DFT results

We ran r2SCAN shifted to the HSE06 gap on MnBaGe2S6 (space group C2/c) and found that its long-wavelength limit of the optical refractive index n∞ is 2.41, its high-frequency dielectric constant is 5.79, its index of refraction n for 589 nm light is 2.56, its long-wavelength birefringence is 0.092, its Δn at 589 nm is 0.119 and its threshold energy for direct absorption of 1 per micrometer is 2.70 eV.
We ran r2SCAN+rVV10 shifted to the HSE06 gap on C8H21Cl2NOPdS2 (space group P-1) and found that its long-wavelength limit of the optical refractive index n∞ is 1.75, its high-frequency dielectric constant is 3.07, its index of refraction n for 589 nm light is 1.79, its long-wavelength birefringence is 0.111, its Δn at 589 nm is 0.145 and its Vd is 27.
We ran r2SCAN shifted to the HSE06 gap on BaGeF6 (space group Fm-3m) and found that its long-wavelength limit of the optical refractive index n∞ is 1.34, its high-frequency dielectric constant is 1.79, its index of refraction n for 589 nm light is 1.34, its Vd is 98, its threshold energy for direct absorption of 1 per micrometer is 9.39 eV and its calculated absorption onset relative to the band gap is 0.73 eV.
When CsLiPuCl6 (space group P-31c) is calculated with r2SCAN+rVV10 shifted to the HSE06 gap, the long-wavelength limit of the optical refractive index n∞ is 1.66, the high-frequency dielectric constant is 2.77, the index of refraction n for 589 nm light is 1.70, the long-wavelength birefringence is 0.037, the Δn at 589 nm is 0.048 and the Vd is 24.